First-principles data

When hexagonal InHf₄GeC₂ in P-6m2 is calculated with r²SCAN, the DOS-weighted average of E − E_F over occupied Ge 4s states is -8.80 eV, the n(Ge 4p) per atom summed over filled states is 2.8, the DOS-weighted average of E − E_F over occupied Ge 4p states is -3.00 eV, the n(C 2p) per atom summed over filled states is 3.3 and the DOS-weighted average of E − E_F over occupied C 2p states is -3.76 eV.

When triclinic C₁₈H₁₂N₂Se₂ in P-1 is calculated with mBEEF, the electronic density of states near the Fermi level (within about 0.4 eV) is 0.059 states/eV per atom.